C in place of Si at the interface of C49-TiSi2(021) on Si(110), 1.19×10¹⁴ per cm² / r2SCAN (remark: an idealized interface; this method failed its lab check) / shift of the electron barrier (doped less clean): 0.00 eV
O interstitial at the C49-TiSi2(010)/Si(001) interface, 1.69×10¹⁴ atoms/cm² / r2SCAN (remark: another sort of site lies lower; an idealized interface; this method failed its lab check) / shift of the electron barrier (doped less clean): 0.16 eV